- Pt2Mg3Sr (space group C2/m, monoclinic): r2SCAN meta-GGA imaginary dielectric function ε2 (interband only) at 0.5 eV 90, imaginary dielectric function ε2 (interband only) at 0.75 eV 56, imaginary dielectric function ε2 (interband only) at 1 eV 38, imaginary dielectric function ε2 (interband only) at 1.25 eV 28, imaginary dielectric function ε2 (interband only) at 1.5 eV 21, imaginary dielectric function ε2 (interband only) at 2 eV 13
- Li4Hg (space group I4/m): r2SCAN meta-GGA imaginary dielectric function ε2 (interband only) at 0.5 eV 17, imaginary dielectric function ε2 (interband only) at 0.75 eV 48, imaginary dielectric function ε2 (interband only) at 1 eV 27, imaginary dielectric function ε2 (interband only) at 1.25 eV 18, imaginary dielectric function ε2 (interband only) at 1.5 eV 10, imaginary dielectric function ε2 (interband only) at 2 eV 4.3
- Au6La2Si3 (space group P-62m, hexagonal): r2SCAN meta-GGA imaginary dielectric function ε2 (interband only) at 3 eV 12, imaginary dielectric function ε2 (interband only) at 5 eV 7.3
- LiPtAl2 (space group Fm-3m): r2SCAN meta-GGA imaginary dielectric function ε2 (interband only) at 3 eV 6.1, imaginary dielectric function ε2 (interband only) at 5 eV 9.8
- CuPdRhTi (space group F-43m, cubic): r2SCAN meta-GGA imaginary dielectric function ε2 (interband only) at 0.5 eV 55, imaginary dielectric function ε2 (interband only) at 0.75 eV 53, imaginary dielectric function ε2 (interband only) at 1 eV 45, imaginary dielectric function ε2 (interband only) at 1.25 eV 38, imaginary dielectric function ε2 (interband only) at 1.5 eV 30, imaginary dielectric function ε2 (interband only) at 2 eV 19
- Al2CrTi3 (space group Cmmm, orthorhombic): r2SCAN meta-GGA imaginary dielectric function ε2 (interband only) at 3 eV 20, imaginary dielectric function ε2 (interband only) at 5 eV 6.5
- TaAuS2 (space group P-6m2, hexagonal): r2SCAN meta-GGA imaginary dielectric function ε2 (interband only) at 0.5 eV 0.00, imaginary dielectric function ε2 (interband only) at 0.75 eV 0.12, imaginary dielectric function ε2 (interband only) at 1 eV 3.3, imaginary dielectric function ε2 (interband only) at 1.25 eV 6.2, imaginary dielectric function ε2 (interband only) at 1.5 eV 8.3, imaginary dielectric function ε2 (interband only) at 2 eV 15
- RhNiSrP2 (space group I-4m2, tetragonal): r2SCAN meta-GGA imaginary dielectric function ε2 (interband only) at 3 eV 7.7, imaginary dielectric function ε2 (interband only) at 5 eV 6.1
- AlCrPa (space group C2/m, monoclinic): r2SCAN meta-GGA imaginary dielectric function ε2 (interband only) at 0.5 eV 48, imaginary dielectric function ε2 (interband only) at 0.75 eV 44, imaginary dielectric function ε2 (interband only) at 1 eV 56, imaginary dielectric function ε2 (interband only) at 1.25 eV 44, imaginary dielectric function ε2 (interband only) at 1.5 eV 36, imaginary dielectric function ε2 (interband only) at 2 eV 26
- Sc2Au4Zn3 (space group C2/m): r2SCAN meta-GGA imaginary dielectric function ε2 (interband only) at 0.5 eV 100, imaginary dielectric function ε2 (interband only) at 0.75 eV 61, imaginary dielectric function ε2 (interband only) at 1 eV 43, imaginary dielectric function ε2 (interband only) at 1.25 eV 30, imaginary dielectric function ε2 (interband only) at 1.5 eV 20, imaginary dielectric function ε2 (interband only) at 2 eV 14
- Au2Zn3 (space group P-3m1): r2SCAN meta-GGA imaginary dielectric function ε2 (interband only) at 3 eV 10, imaginary dielectric function ε2 (interband only) at 5 eV 4.2
- Ba3Pt7In2 (space group R-3m): r2SCAN meta-GGA imaginary dielectric function ε2 (interband only) at 0.5 eV 64, imaginary dielectric function ε2 (interband only) at 0.75 eV 39, imaginary dielectric function ε2 (interband only) at 1 eV 36, imaginary dielectric function ε2 (interband only) at 1.25 eV 26, imaginary dielectric function ε2 (interband only) at 1.5 eV 22, imaginary dielectric function ε2 (interband only) at 2 eV 21
- SnIn2Mg5 (space group I4/mmm, tetragonal): r2SCAN meta-GGA imaginary dielectric function ε2 (interband only) at 0.5 eV 87, imaginary dielectric function ε2 (interband only) at 0.75 eV 46, imaginary dielectric function ε2 (interband only) at 1 eV 34, imaginary dielectric function ε2 (interband only) at 1.25 eV 38, imaginary dielectric function ε2 (interband only) at 1.5 eV 49, imaginary dielectric function ε2 (interband only) at 2 eV 26
- Ir3Rh2Mo4 (space group C2/m, monoclinic): r2SCAN meta-GGA imaginary dielectric function ε2 (interband only) at 0.5 eV 142, imaginary dielectric function ε2 (interband only) at 0.75 eV 91, imaginary dielectric function ε2 (interband only) at 1 eV 66, imaginary dielectric function ε2 (interband only) at 1.25 eV 52, imaginary dielectric function ε2 (interband only) at 1.5 eV 46, imaginary dielectric function ε2 (interband only) at 2 eV 41
- SrMg4In4 (space group P42/nmc): r2SCAN meta-GGA imaginary dielectric function ε2 (interband only) at 3 eV 10, imaginary dielectric function ε2 (interband only) at 5 eV 2.4
- Sn4InIr3Sr2 (space group P-4m2, tetragonal): r2SCAN meta-GGA imaginary dielectric function ε2 (interband only) at 0.5 eV 66, imaginary dielectric function ε2 (interband only) at 0.75 eV 40, imaginary dielectric function ε2 (interband only) at 1 eV 29, imaginary dielectric function ε2 (interband only) at 1.25 eV 21, imaginary dielectric function ε2 (interband only) at 1.5 eV 17, imaginary dielectric function ε2 (interband only) at 2 eV 15